First-principles data

compound; space group; system; functional; result
rhombohedral strontium nitride bromide (Sr2NBr); R-3m; -; r²SCAN; "electron Fröhlich coupling constant 2.09; binding energy of the electron polaron 86 meV; electron polaron effective mass 0.84 m₀; Fröhlich coupling constant α for holes 7.27; average ħω_LO 40 meV"
triclinic C6H7N5O4S; P-1; -; r²SCAN+rVV10; calculated E_g^dir 3.27 eV
SrPd6Si6; Ibam; -; r²SCAN; resistivity–mean free path product along the worst axis 31.6 ×10⁻¹⁶ Ω m²
wurtzite zinc monoxide; P63mc; N–Al defect pair (NO–AlZn); r²SCAN; "lowest energy found at a separation of 3.23 Å relative to the nearest-neighbor pair (charge state 0) 0.23 eV; lowest energy found at a separation of 3.79 Å relative to the nearest-neighbor pair (charge state 0) 0.23 eV; lowest energy found at a separation of 4.57 Å relative to the nearest-neighbor pair (charge state 0) 0.25 eV"
monoclinic La2Ru2GaSn; Cm; -; r²SCAN; "shear modulus μ 35.6 GPa; tensile modulus 91.8 GPa; Poisson's ratio ν 0.29; D_calc 8.08 g cm⁻³; B 71.8 GPa; universal anisotropy factor A_U 1.1"
Ba2MnS4; I4/mmm; -; r²SCAN+rVV10; "Im ε_inter at ħω = 0.5 eV 5.8; Im ε_inter at ħω = 0.75 eV 4.5; Im ε_inter at ħω = 1 eV 3.9; Im ε_inter at ħω = 1.25 eV 4.7; Im ε_inter at ħω = 1.5 eV 4.4; Im ε_inter at ħω = 2 eV 4.5"
monoclinic Ca2RhSbO6; P21/c; -; r²SCAN; "shear modulus μ 81.8 GPa; tensile modulus 212 GPa; Poisson's ratio ν 0.30; D_calc 5.67 g cm⁻³; B 174 GPa; universal anisotropy factor A_U 0.40"
NaTiO2; C2/m; -; HSE; calculated E_g^dir 2.38 eV